Simulation summary

## Ba2SrCa (F-43m)
AM05+SOC results
remark: doubtful
avg. Fermi velocity vF: 1.957 10⁵ m/s